{"compound": "MoNiPt2", "space_group": "I4/mmm", "method": "r2SCAN", "magnetic ordering (Curie) temperature [K]": 59, "mean-field critical temperature [K]": 70, "Weiss temperature θ_W [K]": 70, "bandwidth of the spin-wave dispersion [meV]": 168}
{"compound": "Cu2BiLaO2Se2", "space_group": "P4mm", "system": "Mg dopant on a La site, growth conditions most conducive to defect formation", "method": "r2SCAN with HSE06 band edges", "formation energy with the Fermi level at midgap [eV]": 0.46}
{"compound": "MgHg5Te6", "space_group": "P3m1", "system": "+1% uniaxial strain along [11-20]", "method": "HSE06", "calculated bandgap energy [eV]": 0.22}
{"compound": "ScCuSrSeS2", "space_group": "Cmcm", "method": "r2SCAN", "electron effective mass m* [m_e]": 0.90}
{"compound": "Ag5Al6", "space_group": "C2/m", "method": "r2SCAN", "worst-axis ρ_0λ [×10⁻¹⁶ Ω m²]": 16.2}
{"compound": "C6H10O6", "space_group": "C2", "system": "4 GPa", "method": "HSE06+D3", "maximum distance from H to its first-shell neighbors [angstrom]": 1.097, "relative change in volume ΔV/V_0 [%]": -13.55}
{"compound": "AlLiTe2", "space_group": "I-42d", "method": "Boltzmann equation in r2SCAN+rVV10", "wave-like tunneling fraction of the lattice thermal conductivity at room temperature from the Boltzmann transport equation with r2SCAN [%]": 1.53, "lattice thermal conductivity anisotropy ratio κ_max/κ_min at room temperature (BTE, r2SCAN)": 1.34, "worst-direction phonon thermal conductivity k_ph at room temperature (Boltzmann transport, r2SCAN) [W/m·K]": 5.64, "mean fractional phonon linewidth at room temperature from r²SCAN Boltzmann transport calculations [%]": 1.04, "direction-averaged lattice thermal conductivity κ_L at room temperature from dispersion-corrected r2SCAN [W/m·K]": 6.28}
{"compound": "Mg6GeO8", "space_group": "Fm-3m", "system": "interstitial H atom, growth conditions most conducive to defect formation", "method": "r2SCAN with HSE06 band edges", "remark": "further charges may be stable", "E_f(q = +1, E_F = E_VBM) [eV]": -2.28, "E_f(q = 0, E_F = E_VBM) [eV]": 2.95, "E_f(q = -1, E_F = E_VBM) [eV]": 8.08}
{"compound": "HfGe", "space_group": "Fm-3m", "system": "As dopant on a Ge site, 1 out of 16", "method": "MACE-MPA-0 (machine-learned potential)", "energy of substitution [eV]": -0.87}
{"compound": "AlCoTi", "space_group": "Pnma", "method": "r2SCAN", "real relative permittivity (n² − k²) at 633 nm": -2.2, "imaginary part of the relative permittivity at 633 nm": 29}
{"compound": "AuSr2Si3", "space_group": "Fmmm", "method": "r2SCAN", "ε_2^inter(0.5 eV)": 14, "ε_2^inter(0.75 eV)": 27, "ε_2^inter(1 eV)": 15, "ε_2^inter(1.25 eV)": 7.6, "ε_2^inter(1.5 eV)": 8.1, "ε_2^inter(2 eV)": 14}
{"compound": "C24H32Br2N4O6", "space_group": "P-1", "method": "r2SCAN+rVV10", "electron density-of-states effective mass [m_e]": 7.7, "CB effective density of states at room temperature [cm⁻³]": 5.3e+20, "E_CB2 − E_CB1 [eV]": 0.03, "hole effective mass m_h* [m_e]": 6.0, "hole DOS effective mass [m_e]": 6.1, "valence-band effective DOS at room temperature [cm⁻³]": 3.8e+20}